Computed values

Crystal	Space group	Method	Result
Ti$_6$TaRu$_5$	No. 71	r2SCAN	elastic tensor component C$_{44}$ 76.6 GPa; elastic tensor component C$_{55}$ 115 GPa; elastic tensor component C$_{66}$ 75.6 GPa
Hf$_2$NiSb	No. 11	r2SCAN	elastic tensor component C$_{44}$ 95.0 GPa; elastic tensor component C$_{55}$ 58.0 GPa; elastic tensor component C$_{66}$ 80.4 GPa; elastic tensor component C$_{15}$ -21.1 GPa; elastic tensor component C$_{25}$ 5.1 GPa; elastic tensor component C$_{35}$ -13.6 GPa
BaAsF$_5$	No. 2	r2SCAN	elastic tensor component C$_{11}$ 70.0 GPa; elastic tensor component C$_{12}$ 26.7 GPa; elastic tensor component C$_{13}$ 24.8 GPa; elastic tensor component C$_{22}$ 44.9 GPa; elastic tensor component C$_{23}$ 18.7 GPa; elastic tensor component C$_{33}$ 57.5 GPa
Y$_6$NiI$_{10}$	No. 2	r²SCAN+rVV10	elastic tensor component C$_{44}$ 13.6 GPa; elastic tensor component C$_{55}$ 13.8 GPa; elastic tensor component C$_{66}$ 14.0 GPa; elastic tensor component C$_{14}$ 0.3 GPa; elastic tensor component C$_{15}$ -0.3 GPa; elastic tensor component C$_{16}$ -0.8 GPa
CaNiSn$_3$	No. 65	r2SCAN	elastic tensor component C$_{11}$ 127 GPa; elastic tensor component C$_{12}$ 51.0 GPa; elastic tensor component C$_{13}$ 24.2 GPa; elastic tensor component C$_{22}$ 150 GPa; elastic tensor component C$_{23}$ 37.0 GPa; elastic tensor component C$_{33}$ 110 GPa
RbK2TbV2O8	P-3m1	r2SCAN	elastic tensor component C$_{11}$ 115 GPa; elastic tensor component C$_{12}$ 33.4 GPa; elastic tensor component C$_{13}$ 23.6 GPa; elastic tensor component C$_{33}$ 75.8 GPa; elastic tensor component C$_{44}$ 21.4 GPa; elastic tensor component C$_{14}$ -7.6 GPa
Cu$_2$SiP$_2$	No. 122	r2SCAN	elastic tensor component C$_{11}$ 206 GPa; elastic tensor component C$_{12}$ 51.8 GPa; elastic tensor component C$_{13}$ 80.3 GPa; elastic tensor component C$_{33}$ 168 GPa; elastic tensor component C$_{44}$ 49.4 GPa; elastic tensor component C$_{66}$ 37.4 GPa
Ba$_6$Pd$_2$Ag	No. 162	r2SCAN	elastic tensor component C$_{11}$ 29.0 GPa; elastic tensor component C$_{12}$ 12.5 GPa; elastic tensor component C$_{13}$ 10.8 GPa; elastic tensor component C$_{33}$ 27.8 GPa; elastic tensor component C$_{44}$ 7.8 GPa; elastic tensor component C$_{15}$ -0.8 GPa
natroxalate (disodium oxalate)	-	r2SCAN	elastic tensor component C$_{46}$ 1.0 GPa
Ba$_5$CrN$_5$	No. 12	r²SCAN+rVV10	elastic tensor component C$_{11}$ 82.6 GPa; elastic tensor component C$_{12}$ 31.0 GPa; elastic tensor component C$_{13}$ 14.6 GPa; elastic tensor component C$_{22}$ 83.1 GPa; elastic tensor component C$_{23}$ 24.4 GPa; elastic tensor component C$_{33}$ 50.1 GPa
Li(H2SeO3)(HSeO3)	Pc	r2SCAN	elastic tensor component C$_{46}$ 0.0 GPa
MgNi$_3$F$_8$	No. 166	r²SCAN+U+rVV10	elastic tensor component C$_{11}$ 178 GPa; elastic tensor component C$_{12}$ 57.2 GPa; elastic tensor component C$_{13}$ 33.4 GPa; elastic tensor component C$_{33}$ 42.6 GPa; elastic tensor component C$_{44}$ 22.5 GPa; elastic tensor component C$_{14}$ 4.8 GPa